Simulation summary

Compound; Space group; Method; Result
BiRhO3; R3c; DFT-r2SCAN; "√⟨u²⟩ per Cartesian component for Bi at 298 K 0.075 Å; √⟨u²⟩ per Cartesian component for Rh at 298 K 0.059 Å; √⟨u²⟩ per Cartesian component for O at 298 K 0.081 Å"
CsCl-type VMn; -; DFT-r2SCAN; "√⟨u²⟩ per Cartesian component for V at 298 K 0.061 Å; √⟨u²⟩ per Cartesian component for Mn at 298 K 0.065 Å"